Simulation summary

compound & symmetry & method & calculated band gap [eV] \\
\hline
BaSr₂Te₃ & #164 & HSE06 & 2.34 \\